DFT results

| compound | symmetry | method | result |
|---|---|---|---|
| W5Ni | Cmmm | PBEsol | conventional cell volume 178.9 Å³; number of atoms in the cell 12; volume per atom 14.91 Å³ |
| orthorhombic Al2GaInPSb3 | No. 38 | HSE06 | conventional cell volume 452.3 Å³; number of formula units Z 2 |
| tetragonal H2I4KRb | No. 97 | HSE06 | conventional cell volume 1817 Å³; number of formula units Z 6 |
| BaNi5Si2 | Immm | r²SCAN | conventional cell volume (16 atoms) 239.7 Å³ |
| SrCaZn4Bi4 | C2/m | HSE12s | conventional cell volume 574.9 Å³; number of formula units Z 2; volume per atom 28.74 Å³ |
| triclinic CrGa11Se30 | No. 1 | r²SCAN+rVV10 | conventional cell volume (42 atoms) 1050 Å³; volume per atom 25.01 Å³ |
| TiGe2O6 | P42/mnm | r²SCANh | conventional cell volume (Z = 2) 172.6 Å³ |
| cubic AuCuZnZr | No. 216 | HSEsol | conventional cell volume (16 atoms) 255.8 Å³ |